First-principles data

With r2SCAN+rVV10, we obtain for Sn2Bi2Te2S3 [P-3m1] a shear modulus of 21.9 GPa, a Young's modulus (Y) of 54.8 GPa, a Poisson's ratio σ of 0.25, a ρ of 6.53 g/cc, a bulk modulus of 35.1 GPa and a universal anisotropy factor A_U of 1.2.
With r2SCAN+rVV10, we obtain for RhLa2Te [R-3m] a shear modulus of 27.2 GPa, a Young's modulus (Y) of 71.6 GPa, a Poisson's ratio σ of 0.32, a ρ of 7.07 g/cc, a bulk modulus of 65.5 GPa and a universal anisotropy factor A_U of 0.41.
Calculations on Nd4N2Te3 [Pnma] with r2SCAN+rVV10 yield a shear modulus of 24.9 GPa, a Young's modulus (Y) of 65.3 GPa, a Poisson's ratio σ of 0.31, a ρ of 6.69 g/cc, a bulk modulus of 56.8 GPa and a universal anisotropy factor A_U of 0.45.
Calculations on Ba6Sc2W3O18 [R-3m] with r2SCAN yield a shear modulus of 68.9 GPa, a Young's modulus (Y) of 175 GPa, a Poisson's ratio σ of 0.27, a ρ of 7.14 g/cc, a bulk modulus of 125 GPa and a universal anisotropy factor A_U of 0.33.
With r2SCAN+rVV10, we obtain for Al4GaAs5 [Cmc2_1] a shear modulus of 44 GPa and a Young's modulus (Y) of 111 GPa.
With r2SCAN, we obtain for Ga3CuBa [I4mm] a shear modulus of 35.4 GPa, a Young's modulus (Y) of 88.3 GPa, a Poisson's ratio σ of 0.25, a ρ of 6.40 g/cc, a bulk modulus of 58.2 GPa and a universal anisotropy factor A_U of 0.63.
With r2SCAN+U, we obtain for cobalt tetraborate [Cmcm] a shear modulus of 135 GPa, a Young's modulus (Y) of 341 GPa, a Poisson's ratio σ of 0.26, a ρ of 3.91 g/cc, a bulk modulus of 232 GPa and a universal anisotropy factor A_U of 0.11.
Calculations on Ga2Cu4MnSc [P4/mmm] with r2SCAN yield a shear modulus of 46.6 GPa, a Young's modulus (Y) of 124 GPa, a Poisson's ratio σ of 0.33, a ρ of 7.45 g/cc, a bulk modulus of 121 GPa and a universal anisotropy factor A_U of 2.8.
Calculations on Ti3MgN4 [C2/m] with r2SCAN yield a shear modulus of 199 GPa and a Young's modulus (Y) of 476 GPa.
Calculations on AlMnRu2 [Fm-3m] with r2SCAN yield a shear modulus of 141 GPa and a Young's modulus (Y) of 348 GPa.
Calculations on Sr2Au6Zn3 [R-3c] with r2SCAN yield a shear modulus of 24.6 GPa, a Young's modulus (Y) of 67.3 GPa, a Poisson's ratio σ of 0.37, a ρ of 11.4 g/cc, a bulk modulus of 86.3 GPa and a universal anisotropy factor A_U of 0.52.
With r2SCAN, we obtain for Ga4CuPtSc2 [Amm2] a shear modulus of 67.3 GPa, a Young's modulus (Y) of 170 GPa, a Poisson's ratio σ of 0.26, a ρ of 7.97 g/cc, a bulk modulus of 120 GPa and a universal anisotropy factor A_U of 0.50.
With r2SCAN, we obtain for Ba2Ag2Au [Amm2] a shear modulus of 8.6 GPa, a Young's modulus (Y) of 23.7 GPa, a Poisson's ratio σ of 0.37, a ρ of 7.34 g/cc, a bulk modulus of 31.5 GPa and a universal anisotropy factor A_U of 5.4.
Calculations on TiGeO4 [Cmmm] with r2SCAN yield a shear modulus of 134 GPa and a Young's modulus (Y) of 338 GPa.
Calculations on Zn3Ir2Sr4 [C2/m] with r2SCAN yield a shear modulus of 18.7 GPa, a Young's modulus (Y) of 47.9 GPa, a Poisson's ratio σ of 0.28, a ρ of 6.40 g/cc, a bulk modulus of 34.3 GPa and a universal anisotropy factor A_U of 0.79.
With r2SCAN, we obtain for W7Ti2 [P-3m1] a shear modulus of 90.7 GPa, a Young's modulus (Y) of 244 GPa, a Poisson's ratio σ of 0.35, a ρ of 16.1 g/cc, a bulk modulus of 265 GPa and a universal anisotropy factor A_U of 0.24.
With r2SCAN, we obtain for Ag5Bi2O6 [P-31m] a shear modulus of 12.6 GPa, a Young's modulus (Y) of 36.4 GPa, a Poisson's ratio σ of 0.44, a ρ of 8.47 g/cc, a bulk modulus of 99.3 GPa and a universal anisotropy factor A_U of 2.3.
With PBEsol, we obtain for AlYCaSi [Amm2] a shear modulus of 41 GPa and a Young's modulus (Y) of 101 GPa.
With r2SCAN+U, we obtain for 2H delafossite CoCuO2 a shear modulus of 74 GPa and a Young's modulus (Y) of 198 GPa.
Calculations on TaCrS4 [P2/m] with r2SCAN+rVV10 yield a shear modulus of 22.4 GPa, a Young's modulus (Y) of 56.2 GPa, a Poisson's ratio σ of 0.25, a ρ of 5.03 g/cc, a bulk modulus of 31.1 GPa and a universal anisotropy factor A_U of 9.3.
With r2SCAN+rVV10, we obtain for SnPbS3 [Pnma] a shear modulus of 23.0 GPa, a Young's modulus (Y) of 57.1 GPa, a Poisson's ratio σ of 0.24, a ρ of 5.96 g/cc, a bulk modulus of 34.2 GPa and a universal anisotropy factor A_U of 0.98. In the lab, it shows a density of 5.96 g/cm³ (orthorhombic).
Calculations on TaTi5C3 [C2/m] with r2SCAN yield a shear modulus of 123 GPa, a Young's modulus (Y) of 308 GPa, a Poisson's ratio σ of 0.25, a ρ of 6.34 g/cc, a bulk modulus of 207 GPa and a universal anisotropy factor A_U of 0.25.
Calculations on tantala [I4_1/amd] with r2SCAN yield a shear modulus of 63 GPa and a Young's modulus (Y) of 173 GPa. Experimentally, Ta2O5 (phase not stated) has a shear modulus of 58 GPa (effective C44 of textured sputtered film, surface acoustic waves) and a Young's modulus of 116 GPa (film, ion-beam sputtered, 150 nm on fused silica, nanoindentation continuous stiffness).
With r2SCAN, we obtain for RhMo2V3 [P4/mmm] a shear modulus of 72.7 GPa, a Young's modulus (Y) of 198 GPa, a Poisson's ratio σ of 0.36, a ρ of 8.80 g/cc, a bulk modulus of 239 GPa and a universal anisotropy factor A_U of 1.2.